DFT results

Calculations on rhombohedral Mg2Zn3S2Te3 (space group R3m, rhombohedral) with DFT-PBEsol yield a volume of the unit cell (hexagonal axes) of 781.1 Å³ and a number of formula units Z of 3.
Calculations on Ta4SnC2Se (space group P-6m2) with PET-MAD-S 1.6 (machine-learned potential) yield a volume of the unit cell of 121.2 Å³ and a number of formula units Z of 1.
Calculations on hexagonal Mg2Tl (space group P-62m, hexagonal) with DFT-PBEsol yield a volume of the unit cell of 206.3 Å³, a number of formula units Z of 3 and a volume per atom of 22.92 Å³.
Calculations on hexagonal niobium diselenide (NbSe2) (space group P6_3/mmc, hexagonal) with PBE+D3(BJ) yield a volume of the unit cell (Z = 2) of 127.6 Å³.
With PET-OMat-S (machine-learned potential), we obtain for tetragonal PrCoMnSi2 (space group I-4m2, tetragonal) a volume of the unit cell of 161.0 Å³, a number of formula units Z of 2 and a volume per atom of 16.10 Å³.
Calculations on CaTiPb2O6 (space group F-43m) with SevenNet-0 (machine-learned potential) yield a volume of the unit cell (40 atoms) of 548.4 Å³.
Calculations on tetragonal Rb2SnBr4Cl2 (space group I4/mmm, tetragonal) with HSEsol yield a volume of the unit cell (18 atoms) of 573.8 Å³ and a volume per atom of 31.88 Å³.
Calculations on orthorhombic Ba4SbTe2I (space group Cmme, orthorhombic) with DFT-HSE06 yield a volume of the unit cell (32 atoms) of 1419 Å³ and a volume per atom of 44.35 Å³.